Simulation summary

Within DFT-r2SCAN, AgBSe2 [I-42d] is found to have an energy above hull of 54 meV/atom, a cohesive energy of 3.66 eV/atom and a density of 6.01 g/cm³.

Within r2SCAN+rVV10, trigonal Fr3Sb5O9 [P31m, No. 157] is found to have an energy above hull of 61 meV/atom, a density of 5.41 g/cm³ and a formation energy with spin-orbit coupling of -1.515 eV/atom.

Within r2SCAN+U, Na8Mn4O11 [P1] is found to have an energy above hull of 20 meV/atom and a density of 3.77 g/cm³.

Within DFT-r2SCAN, K2CaCu6O2(AsO4)4 [C2] is found to have an energy above hull of 6 meV/atom, a cohesive energy of 4.30 eV/atom and a density of 4.30 g/cm³.

Within DFT-r2SCAN, cubic LiCaIrH6 [F-43m, No. 216] is found to have an energy above hull of 0.0 meV/atom, a cohesive energy of 3.40 eV/atom, a density of 4.75 g/cm³ and a formation energy with spin-orbit coupling of -0.646 eV/atom.

Within r2SCAN+rVV10, rhombohedral RbLaIn2Br6 [R3, No. 146] is found to have an energy above hull of 86 meV/atom, a cohesive energy of 3.47 eV/atom and a density of 4.07 g/cm³.

NaFe3(PO4)3 [C2/c] was studied in r2SCAN+U, where its energy above hull equals 36 meV/atom and its density equals 3.72 g/cm³.

triclinic C14H11FN2OS [P-1, No. 2] was studied in r2SCAN+rVV10, where its energy above hull equals 234 meV/atom, its cohesive energy equals 5.15 eV/atom and its density equals 1.45 g/cm³.

monoclinic LaAs5 [P2_1/m, No. 11] was studied in DFT-r2SCAN, where its energy above hull equals 27 meV/atom, its cohesive energy equals 3.64 eV/atom and its density equals 5.83 g/cm³.

CrCm2N4 [Pnma] was studied in DFT-r2SCAN, where its energy above hull equals 0.0 meV/atom, its cohesive energy equals 5.51 eV/atom, its density equals 10.62 g/cm³, its net moment equals 0.00 μB per formula unit and its formation energy with spin-orbit coupling equals -1.180 eV/atom.

C9H15NO7 [P21] was studied in r2SCAN+rVV10, where its energy above hull equals 324 meV/atom, its cohesive energy equals 4.44 eV/atom and its density equals 1.55 g/cm³.

Within r2SCAN+U+rVV10, rhombohedral MnGe3I8 [R-3m, No. 166] is found to have an energy above hull of 3 meV/atom, a density of 5.04 g/cm³ and a formation energy with spin-orbit coupling of -0.426 eV/atom.

Within DFT-r2SCAN, orthorhombic Mg3CrN3 [Cmcm, No. 63] is found to have an energy above hull of 88 meV/atom, a cohesive energy of 4.10 eV/atom and a density of 3.41 g/cm³.

Within r2SCAN+rVV10, Tl2ZrSeS2 [P21/m] is found to have an energy above hull of 0.0 meV/atom, a cohesive energy of 4.40 eV/atom, a density of 6.82 g/cm³ and a formation energy with spin-orbit coupling of -1.098 eV/atom.

Within r2SCAN+rVV10, monoclinic C12H8Cu2N4S3 [P2/c, No. 13] is found to have an energy above hull of 256 meV/atom, a cohesive energy of 5.03 eV/atom and a density of 2.03 g/cm³.

monoclinic TlZnInI4 [P2_1/m, No. 11] was studied in r2SCAN+rVV10, where its energy above hull equals 13 meV/atom, its cohesive energy equals 2.42 eV/atom, its density equals 5.54 g/cm³ and its formation energy with spin-orbit coupling equals -0.599 eV/atom.

Experiment gives Na2S2O3 (P21/c) a density of 2.3 g/cm³. Within DFT-r2SCAN, monoclinic Na2S2O3 (sodium thiosulphate) [P2_1/c, No. 14] is found to have an energy above hull of 44 meV/atom, a cohesive energy of 3.95 eV/atom and a density of 2.41 g/cm³.

Within r2SCAN+rVV10, triclinic C14H16Cl2N2O6 [P-1, No. 2] is found to have an energy above hull of 245 meV/atom, a cohesive energy of 4.76 eV/atom and a density of 1.71 g/cm³.

In experiments on Co2O3 (phase not stated), the density is 5.18 g/cm³ (288 to 298 K). orthorhombic Co2O3 (cobaltic oxide) [Pbca, No. 61] was studied in r2SCAN+U, where its energy above hull equals 66 meV/atom and its density equals 6.60 g/cm³.

Within r2SCAN+rVV10, rhombohedral Tm2GeI2 [R-3m, No. 166] (remark: 4f levels left out) is found to have an energy above hull of 0.0 meV/atom, a density of 7.10 g/cm³ and a formation energy with spin-orbit coupling of -1.389 eV/atom.

tetragonal RaYCuCoO5 [P4/nmm, No. 129] was studied in r2SCAN+U, where its energy above hull equals 15 meV/atom, its density equals 7.33 g/cm³ and its formation energy with spin-orbit coupling equals -2.262 eV/atom.

cubic K2UTcO6 [Fm-3m, No. 225] was studied in DFT-r2SCAN, where its energy above hull equals 0.0 meV/atom, its cohesive energy equals 5.57 eV/atom, its density equals 6.16 g/cm³ and its formation energy with spin-orbit coupling equals -2.546 eV/atom.

tetragonal CuAlBr4 (copper(I) tetrabromoaluminate) [P-42c, No. 112] was studied in r2SCAN+rVV10, where its energy above hull equals 0.0 meV/atom, its cohesive energy equals 3.26 eV/atom and its density equals 4.08 g/cm³.

Rb2TlHgCl5 [Cmcm] was studied in r2SCAN+rVV10, where its energy above hull equals 38 meV/atom, its cohesive energy equals 2.82 eV/atom, its density equals 4.68 g/cm³ and its formation energy with spin-orbit coupling equals -1.541 eV/atom.

Within r2SCAN+rVV10, triclinic C14H17N5OS2Zn [P-1, No. 2] is found to have an energy above hull of 232 meV/atom, a cohesive energy of 4.65 eV/atom and a density of 1.62 g/cm³.

cubic Cs2CaCdCl6 [Fm-3m, No. 225] was studied in r2SCAN+rVV10, where its energy above hull equals 0.0 meV/atom, its cohesive energy equals 3.57 eV/atom and its density equals 3.54 g/cm³.

Within DFT-r2SCAN, RbLiZn3O4 [Cm] is found to have an energy above hull of 6 meV/atom, a cohesive energy of 3.68 eV/atom and a density of 5.16 g/cm³.

Within DFT-r2SCAN, monoclinic KCuTiS3 [P2_1/m, No. 11] is found to have an energy above hull of 0.0 meV/atom, a cohesive energy of 4.35 eV/atom and a density of 3.30 g/cm³.

Within r2SCAN+U+rVV10, trigonal NaBiVCl6 [P-31c, No. 163] is found to have an energy above hull of 7 meV/atom, a density of 3.58 g/cm³ and a formation energy with spin-orbit coupling of -1.460 eV/atom.

ZnSiF6 [P-31c] was studied in DFT-r2SCAN, where its energy above hull equals 13 meV/atom, its cohesive energy equals 4.53 eV/atom and its density equals 4.02 g/cm³.

orthorhombic Cs2Be3S4 [Ibam, No. 72] was studied in DFT-r2SCAN, where its energy above hull equals 3 meV/atom, its cohesive energy equals 4.02 eV/atom and its density equals 3.58 g/cm³.

Within DFT-r2SCAN, TlHSO4 [P21/m] is found to have an energy above hull of 12 meV/atom, a cohesive energy of 3.98 eV/atom, a density of 5.00 g/cm³ and a formation energy with spin-orbit coupling of -1.277 eV/atom.